Lanthanum incorporated on the silicon sublattice in 3C-SiC (in the growth environment that most promotes this defect) was studied in r2SCAN with HSE06 band edges, where its E$_{form}$ (E$_{F}$ at midgap) equals 6.66 eV. Within r2SCAN with HSE06 band edges, the vanadium self-interstitial in ScVO$_{8}$Se$_{2}$ [P2$_{1}$/c] is found to have a zero-phonon line for hole capture in charge state +1 of 2.53 eV and a reorganization energy for hole capture by the q = +1 defect of 1.98 eV. Fe$_{3}$Nb$_{2}$Ge [P6$_{3}$/mmc] was studied in r²SCAN, where its magnetic moment equals 0.00 μB/atom. Within r2SCAN+rVV10, CuK$_{2}$P [Cmcm] is found to have a bulk/shear modulus ratio of 2.12, a longitudinal speed of sound of 4.00 km s⁻¹, a transverse speed of sound of 2.16 km s⁻¹, a Debye velocity of 2.41 km s⁻¹, a characteristic Debye temperature Θ of 244 K and a minimum lattice contribution to the thermal conductivity of 0.54 W/mK. Within PBE0, KNaZrCl6 [I-4] is found to have a calculated electronic band gap of 5.67 eV. a Zn$_{4}$Se$_{3}$S(10$\bar{1}$16) slab [R3m] (outermost layer Zn$_{4}$Se$_{3}$S, subsurface Zn$_{4}$Se$_{3}$S) was studied in r²SCAN, where its average surface energy of the two slab faces equals 0.44 J/m² and its mean surface stress (f$_{xx}$ + f$_{yy}$)/2 (tension positive) equals 0.3 N/m. Within r²SCAN, PtCoSr$_{2}$N [P4/mmm] (remark: metallic, and in good metals electrons carry most of the heat) is found to have a bulk/shear modulus ratio of 1.92, a longitudinal speed of sound of 4.25 km s⁻¹, a transverse speed of sound of 2.36 km s⁻¹, a Debye velocity of 2.63 km s⁻¹, a characteristic Debye temperature Θ of 287 K and a minimum lattice contribution to the thermal conductivity of 0.67 W/mK. AlMg$_{4}$Sc$_{5}$ [P4/mmm] was studied in r²SCAN, where its unscreened plasma energy of the conduction electrons equals 3.20 eV, its smallest eigenvalue of the unscreened plasma frequency tensor equals 2.92 eV, its lowest plasmon energy ħω_pl equals 12.38 eV, its Q$_{LSP}$ (−ε′/ε″) at 633 nm equals 0.18, its solar absorptance of an opaque sample equals 41 % and its daylight transmission at 10 nm thickness equals 27 %. Ni$_{7}$Ru [Fm$\bar{3}$m] was studied in WC (remark: doubtful: it includes the strain energy of another functional's geometry), where its E$_{f}$ equals 0.09 eV/atom. the orthorhombic Ir$_{2}$Si(001)/orthorhombic In$_{4}$Se$_{3}$(100) interface, coincidence cell 2 was studied in r2SCAN+rVV10 (remark: this method failed a lab check: work of separation), where its work of separation (WoS) equals 1.96 J/m². BaCaMgSbP [Cmc21] was studied in r2SCAN and r2SCAN+rVV10 (remark: signs depend on the cell's orientation), where its r$_{33}$ equals 4.57 pm/V, its r$_{13}$ equals -1.20 pm/V, its r$_{42}$ equals -0.91 pm/V, its r$_{23}$ equals 0.88 pm/V and its r$_{51}$ equals -0.44 pm/V. Mo$_{2}$Nb$_{4}$Ti$_{3}$ [C2/m] was studied in r²SCAN, where its elastic constant C$_{46}$ equals 7.7 GPa. L12 NbRu3 [Pm-3m] (at 600 K) was studied in r²SCAN (remark: metallic, and in good metals electrons carry most of the heat; by r2SCAN, their part is 56 W/(m K) at 300 K; the lattice part leaves out scattering by electrons, so may be too high), where its lattice thermal conductivity equals 9.5 W/mK, its isotopically pure lattice thermal conductivity equals 10 W/mK, its phonon thermal conductivity for a grain size of 100 nm equals 7.6 W/mK, its lattice contribution to the thermal diffusivity equals 3.4 mm²/s, its isochoric heat capacity per unit volume equals 2.82 MJ/(m³ K) and its heat-capacity-weighted phonon–phonon linewidth in per cent of frequency equals 1.4. Within r2SCAN+rVV10, RhSr$_{6}$N [C2/m] is found to have a main component V$_{zz}$ of the EFG tensor at Rh of 4.83 ×10²¹ V/m². Sc6YGaO12 [R-3] was studied in HSE, where its lowest q = 0 optical phonon frequency ν$_{opt}$ (minus sign if imaginary) equals 126.1 cm^-1. Within r2SCAN+SOC, Au$_{2}$CaO$_{4}$ [I4$_{1}$/a] is found to have a ratio of a-axis electrical conductivity to relaxation time at 900 K without doping of 7.1e-05 ×10¹⁸ per Ω m s and a ratio of c-axis electrical conductivity to relaxation time at 900 K without doping of 5.4e-05 ×10¹⁸ per Ω m s. WNa$_{5}$O$_{6}$ [C2/m] was studied in r²SCAN, where its N(E$_{F}$) with SOC equals 0.38 per eV per atom and its SOC-corrected cohesive energy equals 4.44 eV/atom. Within r²SCAN, Ir$_{3}$Si$_{2}$ [P$\bar{3}$m1] is found to have an rms vibrational amplitude of iridium along a single axis at T = 298 K of 0.056 Å and an rms vibrational amplitude of silicon along a single axis at T = 298 K of 0.064 Å. MgPdF6 [P-31c] was studied in r²SCAN, where its rms vibrational amplitude of magnesium along a single axis at T = 298 K equals 0.086 Å, its rms vibrational amplitude of palladium along a single axis at T = 298 K equals 0.072 Å and its rms vibrational amplitude of fluorine along a single axis at T = 298 K equals 0.103 Å. Within r2SCAN+rVV10, MgBi$_{2}$Te$_{4}$ [R$\bar{3}$m] is found to have a hull distance of 12 meV per atom, a cohesive energy of the solid of 2.89 eV/atom, a density ρ of 6.86 g/cc and a formation energy E$_{f}$ calculated with spin–orbit coupling (SOC) of -0.413 eV/atom. Within r²SCAN, IrNiPu [Imma] is found to have a lightness (L*) of 81, an a* of 2, a CIELAB b* of 5 and a C* of 6. GaCl$_{2}$ [Pnna] was studied in r2SCAN+rVV10, where its largest phonon frequency in the Brillouin zone equals 394 cm^-1, its zone-center wavenumber ν$_{LO}$ of the highest longitudinal mode equals 394 cm^-1, its average phonon wavenumber equals 150 cm^-1, its Debye temp. (from avg. phonon frequency) equals 287 K, its width of the largest phonon bandgap equals 160 cm^-1 and its phonon zero-point energy E$_{ZP}$ equals 27.8 meV per atom. Within HSE06+SOC, holes in Sn5SeS4 [C2/m] is found to have a Seebeck coefficient at 900 K and a carrier concentration of 1e+18 cm⁻³ of -11 μV/K, a Seebeck coefficient at 900 K and a carrier concentration of 1e+19 cm⁻³ of 15 μV/K, a Seebeck coefficient at 900 K and a carrier concentration of 1e+20 cm⁻³ of 131 μV/K and a Seebeck coefficient at 900 K and a carrier concentration of 1e+21 cm⁻³ of 74 μV/K. Within HSE, Sn$_{2}$La$_{5}$O$_{12}$ [C2/m] is found to have a calculated electronic band gap of 0.00 eV.